Simulation summary

DFT-LDA gives Sc3InB2N6 in C2 a conventional cell volume of 289.1 Å³ and a number of formula units Z of 2. MACE-MPA-0 (machine-learned potential) predicts that Ru2AlSi2 in P-3m1 has a unit cell volume of 73.88 Å³, a number of formula units Z of 1 and a volume per atom of 14.78 Å³. DFT-LDA predicts that NbAu2 in Fd-3m has a unit cell volume (Z = 8) of 419.3 Å³. r²SCAN predicts that RbTbS2 in R-3m has a conventional cell volume (hexagonal axes, Z = 3) of 331.9 Å³ and a volume per atom of 27.66 Å³. r2SCAN+rVV10 predicts that Y2Te3 in Ia-3 has a unit cell volume (80 atoms) of 2850 Å³ and a volume per atom of 35.62 Å³. GGA-PBE predicts that Ni2AgSn in Fm-3m has a unit cell volume of 236.7 Å³, a number of formula units Z of 4 and a volume per atom of 14.80 Å³. vdW-DF3-opt2 gives alpha-WCl6 a unit cell volume (hexagonal axes) of 518.5 Å³ and a number of formula units Z of 3. MACE-MPA-0 (machine-learned potential) predicts that In2Sc3Ga2N7 in I4mm has a cell volume of 324.0 Å³ and a number of formula units Z of 2. r2SCAN+rVV10 predicts that Tl2InReO6 in Fm-3m has a cell volume (40 atoms) of 536.8 Å³. r²SCAN gives LiVO2 in I4_1/amd a unit cell volume (16 atoms) of 136.0 Å³. PET-MAD-S 1.6 (machine-learned potential) predicts that SnO2 in Fd-3m has a unit cell volume (Z = 8) of 681.7 Å³. r2SCAN+D3(BJ) gives He in Fm-3m (remark: doubtful: two programs disagree under rVV10) a unit-cell volume of 162.2 Å³, a number of atoms in the cell of 4 and a volume per atom of 40.54 Å³. GGA-PBEsol gives CoPt2PdSi4 in Pm a cell volume V of 111.0 Å³ and a number of atoms in the cell of 8. r²SCAN predicts that RhPtSi2 in P2_1/m has a cell volume (8 atoms) of 115.4 Å³ and a volume per atom of 14.42 Å³. HSE predicts that Li5NbO5 in C2/m has a unit cell volume (Z = 2) of 211.3 Å³. EAM (force field) predicts that Fe2CoAl in F-43m has a unit cell volume (Z = 4) of 197.0 Å³ and a volume per atom of 12.31 Å³. PET-MAD-S 1.6+D3(BJ) (machine-learned potential) gives MgSe in R-3m a cell volume V (hexagonal axes) of 341.5 Å³ and a number of formula units Z of 6. r²SCAN gives NaH in P6_3/mmc a conventional cell volume of 55.88 Å³ and a number of formula units Z of 2. GGA-PBEsol gives Sr2P in R-3m a unit cell volume (hexagonal axes) of 366.3 Å³ and a number of atoms in the cell of 9. GGA-PBE predicts that BaSr7Zn4S12 in Pm has a cell volume of 587.4 Å³ and a number of atoms in the cell of 24. r2SCAN+rVV10 predicts that TlBiHgCl6 in P-31c has a unit cell volume (Z = 2) of 563.4 Å³. r2SCAN+rVV10 gives Li3HoEr2Te6 in C2/m a volume of the conventional unit cell (Z = 2) of 668.9 Å³ and a volume per atom of 27.87 Å³. GGA-PBEsol gives Au2Sb3 in P6_3/mmc a unit cell volume (10 atoms) of 245.5 Å³. PET-OMat-S (machine-learned potential) predicts that K3Mo2O7I in P6_3/mmc has a volume of the conventional unit cell of 541.5 Å³, a number of atoms in the cell of 26 and a volume per atom of 20.83 Å³.